Simulation summary

Compound & Symmetry & Functional & Formation energy [eV/atom] \\
\hline
In5K7Sb4O16 & P2, No. 3 & PBEsol & -1.34 \\